Calculated properties

Formula & Symmetry & Functional & Result \\
\hline
Ca2MnS3 & Pnma & DFT (r2SCAN) & hull distance 90 meV per atom; cohesive energy 4.63 eV atom⁻¹; density ρ 2.96 g cm⁻³ \\
CeO6SbV & P-31c & r2SCAN+U & hull distance 64 meV per atom; density ρ 5.92 g cm⁻³; E_form (SOC) -2.602 eV atom⁻¹ \\
BaCu3F9 & Amm2 & DFT (r2SCAN) & hull distance 99 meV per atom; cohesive energy 3.95 eV atom⁻¹; density ρ 4.64 g cm⁻³ \\
CsRb2AgS2 & Pnnm & r2SCAN+rVV10 & hull distance 0.0 meV per atom; cohesive energy 3.00 eV atom⁻¹; density ρ 3.92 g cm⁻³ \\
Fr2NbI2Br4 & I4/mmm & r2SCAN+rVV10 & hull distance 5 meV per atom; density ρ 5.37 g cm⁻³; E_form (SOC) -1.417 eV atom⁻¹ \\
Cl8MnNp2 & C2/m & r2SCAN+U+rVV10 & hull distance 48 meV per atom; density ρ 4.80 g cm⁻³; E_form (SOC) -2.134 eV atom⁻¹ \\
BaHf2O7Zn2 & I4/mmm & DFT (r2SCAN) & hull distance 95 meV per atom; cohesive energy 6.06 eV atom⁻¹; density ρ 8.01 g cm⁻³; E_form (SOC) -2.921 eV atom⁻¹ \\
O15P4SiY2 & P21212 & DFT (r2SCAN) & hull distance 11 meV per atom; cohesive energy 6.07 eV atom⁻¹; density ρ 3.02 g cm⁻³ \\